crystal  symmetry  method  remark  result
MgPd15Bi4  P4/mmm  r2SCAN meta-GGA  -  real dielectric function ε1(633 nm) -5.8; imaginary part of the dielectric function at 633 nm 39
SnVO2  R-3m  r²SCAN+DMFT at 600 K, paramagnetic, with an assumed rate for phonons  with mostly assumed scattering, and sensitive to the k-mesh  thermoelectric power calculated within DMFT at 600 K -1 μV K⁻¹
Fe2AlSi  Pm-3m  r2SCAN meta-GGA  -  Fe 3d projected DOS at the Fermi level (states/eV per Fe atom) 1.13; Al 3p projected DOS at the Fermi level (states/eV per Al atom) 0.094; Si 3p projected DOS at the Fermi level (states/eV per Si atom) 0.084
BaAl2S4 (barium thioaluminate)  I422  r2SCAN meta-GGA  -  volume per atom 25.7 A^3/atom
Sc5RuIn4  P4/mmm  r2SCAN meta-GGA  -  modulus of elasticity in shear 31.6 GPa; Young's modulus 83.6 GPa; Poisson ratio 0.33; density 6.15 g/cm³; bulk modulus of elasticity 78.5 GPa; elastic anisotropy index Aᵁ 7.0
PdPtCuSb  F-43m  r2SCAN meta-GGA  -  L* 75; a* (CIELAB colour) -5; b* 0.00; CIE 1976 a,b chroma 5
Hf8Bi  I4/mmm  r2SCAN meta-GGA  -  400–700 nm absorption cross section per volume of a sphere in water in the small-particle limit 14 μm²/μm³; 700–1350 nm absorption cross section per volume of a sphere in water in the small-particle limit 4.4 μm²/μm³
Dy3NiGaSe7  P63  r2SCAN meta-GGA  -  cV(298 K) 0.246 J/(g K)
Y4Te3  I-43d  r²SCAN+rVV10  -  ε2 at 0.5 eV excluding the intraband (Drude) term 68; ε2 at 0.75 eV excluding the intraband (Drude) term 87; ε2 at 1 eV excluding the intraband (Drude) term 50; ε2 at 1.25 eV excluding the intraband (Drude) term 30; ε2 at 1.5 eV excluding the intraband (Drude) term 16; ε2 at 2 eV excluding the intraband (Drude) term 12
Pb2NiNpO8  Cmmm  HSE06 hybrid DFT  -  highest Ni on-site moment magnitude within atom-centered spheres 1.72 Bohr magnetons; highest Np on-site moment magnitude within atom-centered spheres 1.03 Bohr magnetons
HfMn2Si2  I4/mmm  GGA-PBEsol  -  current-weighted electron mean free path at 300 K 10 nm; current spin polarization (majority spin positive) 37 %
HfZrTiAg  P4mm  r2SCAN meta-GGA  -  400–700 nm absorption cross section per volume of a sphere in water in the small-particle limit 16 μm²/μm³; 700–1350 nm absorption cross section per volume of a sphere in water in the small-particle limit 3.2 μm²/μm³